Simulation summary

Within r2SCAN, Hf$_3$N (No. 65) is found to have a conventional cell volume of 138.5 Å³ and a number of atoms in the cell of 8.